Simulation summary

DFT (r2SCAN) gives Sr<sub>2</sub>MgAg<sub>3</sub>Sn<sub>4</sub> (space group P-4m2, No. 115) an elastic stiffness C11 of 73.4 GPa, an elastic stiffness C12 of 31.9 GPa, an elastic stiffness C13 of 49.0 GPa, an elastic stiffness C33 of 82.0 GPa, an elastic stiffness C44 of 21.2 GPa and an elastic stiffness C66 of 25.9 GPa. DFT (r2SCAN) predicts that Fe3P (space group I-4) has an elastic stiffness C16 of 5.5 GPa.